With r²SCAN, we obtain for B19 WIr (space group Pmma) an unscreened free-carrier plasma energy ħω_p of 6.69 eV, a smallest principal value of unscreened ħω_p of 6.26 eV, a percentage of solar radiation absorbed by an opaque slab of 42 %, a T_vis of a 10 nm film of 19 %, a hyperbolic window width of 0.00 eV and a mean interband ε″ (800–2500 nm) of 19.

With r²SCAN, we obtain for monoclinic Y6TeSe3S2 (space group C2/m, monoclinic) an unscreened free-carrier plasma energy ħω_p of 3.66 eV, a smallest principal value of unscreened ħω_p of 3.01 eV, a lowest bulk plasmon energy of 2.73 eV, a width Δ(ħω) of the transparency band above the plasmon of 0.00 eV, a localized surface plasmon resonance quality factor −ε1/ε2 at 633 nm of 1.1 and a percentage of solar radiation absorbed by an opaque slab of 39 %.